First-principles data

- Cs2Ni3Se4 [Fmmm]: HSE06 with spin–orbit coupling undoped electrical conductivity over relaxation time along the a axis at 900 K 0.00015 ×10¹⁸ per Ω m s, intrinsic b-axis conductivity normalised by the relaxation time τ at 900 K 0.00013 ×10¹⁸ per Ω m s, σ_c/τ (undoped, 900 K) 2.3e-05 ×10¹⁸ per Ω m s
- Hg3SeS2 [Cmc21]: r2SCAN with spin–orbit coupling (remark: The undoped crystal's own electrons and holes change the coefficient by 10 μV/K or more up to 10¹⁹ per cm³ at 300 K, up to 10²⁰ at 600 K and up to 10²⁰ at 900 K, and the second set's often at heavier doping and lower temperature too. Those values, of which some even have their sign reversed, hang on the gap, and on giving electrons and holes the same relaxation time. r2SCAN can close a real gap. HSE06 gives these bands a gap of 0.23 eV) σ_c/τ (undoped, 300 K) 0.67 ×10¹⁸ per Ω m s, σ_c/τ (undoped, 600 K) 1.8 ×10¹⁸ per Ω m s, σ_c/τ (undoped, 900 K) 3.4 ×10¹⁸ per Ω m s
- AlB2-type ZrB2: r2SCAN with spin–orbit coupling (remark: The undoped crystal's own electrons and holes change the coefficient by 10 μV/K or more up to 10²¹ per cm³ at 300 K, up to 10²¹ at 600 K and up to 10²¹ at 900 K, and the second set's often at heavier doping and lower temperature too. Those values, of which some even have their sign reversed, hang on the overlap, and on giving electrons and holes the same relaxation time. r2SCAN can close a real gap. HSE06 gives these bands no gap) intrinsic conductivity normalised by the relaxation time τ at 300 K 410 ×10¹⁸ per Ω m s, intrinsic conductivity normalised by the relaxation time τ at 600 K 410 ×10¹⁸ per Ω m s, intrinsic conductivity normalised by the relaxation time τ at 900 K 410 ×10¹⁸ per Ω m s
- ordered AuTe0.5S0.5 [Cm]: HSE06 with spin–orbit coupling relaxation-time-normalized conductivity at 300 K (undoped, third-highest principal value) 1.0 ×10¹⁸ per Ω m s, relaxation-time-normalized conductivity at 600 K (undoped, third-highest principal value) 2.2 ×10¹⁸ per Ω m s, relaxation-time-normalized conductivity at 900 K (undoped, third-highest principal value) 3.8 ×10¹⁸ per Ω m s
- Li2PtH2 [Immm]: r2SCAN with spin–orbit coupling (remark: The undoped crystal's own electrons and holes change the coefficient by 10 μV/K or more up to 10²¹ per cm³ at 300 K, up to 10²¹ at 600 K and up to 10²¹ at 900 K, and the second set's often at heavier doping and lower temperature too. Those values hang on the overlap, and on giving electrons and holes the same relaxation time. r2SCAN can close a real gap. HSE06 gives these bands no gap) undoped electrical conductivity over relaxation time along the a axis at 300 K 570 ×10¹⁸ per Ω m s, undoped electrical conductivity over relaxation time along the a axis at 600 K 560 ×10¹⁸ per Ω m s, undoped electrical conductivity over relaxation time along the a axis at 900 K 550 ×10¹⁸ per Ω m s, intrinsic b-axis conductivity normalised by the relaxation time τ at 300 K 450 ×10¹⁸ per Ω m s, intrinsic b-axis conductivity normalised by the relaxation time τ at 600 K 450 ×10¹⁸ per Ω m s, intrinsic b-axis conductivity normalised by the relaxation time τ at 900 K 450 ×10¹⁸ per Ω m s
- Sb2TeS2 [R-3m]: r2SCAN with spin–orbit coupling (remark: The undoped crystal's own electrons and holes change the coefficient by 10 μV/K or more up to 10¹⁸ per cm³ at 600 K and up to 10¹⁹ at 900 K, and the second set's often at heavier doping and lower temperature too. Those values, of which some even have their sign reversed, hang on the gap, and on giving electrons and holes the same relaxation time. r2SCAN usually makes a gap too narrow. HSE06 gives these bands a gap of 1.08 eV) intrinsic conductivity normalised by the relaxation time τ at 600 K 0.0067 ×10¹⁸ per Ω m s, intrinsic conductivity normalised by the relaxation time τ at 900 K 0.17 ×10¹⁸ per Ω m s
- Cu2InGaS4 [I-42m]: HSE06 with spin–orbit coupling intrinsic conductivity normalised by the relaxation time τ at 900 K 0.0010 ×10¹⁸ per Ω m s
- YbGa5 [I4/mmm]: r2SCAN with spin–orbit coupling (remark: The undoped crystal's own electrons and holes change the coefficient by 10 μV/K or more up to 10²¹ per cm³ at 300 K, up to 10²¹ at 600 K and up to 10²¹ at 900 K, and the second set's often at heavier doping and lower temperature too. Those values, of which some even have their sign reversed, hang on the overlap, and on giving electrons and holes the same relaxation time. r2SCAN can close a real gap) intrinsic conductivity normalised by the relaxation time τ at 300 K 300 ×10¹⁸ per Ω m s, intrinsic conductivity normalised by the relaxation time τ at 600 K 300 ×10¹⁸ per Ω m s, intrinsic conductivity normalised by the relaxation time τ at 900 K 300 ×10¹⁸ per Ω m s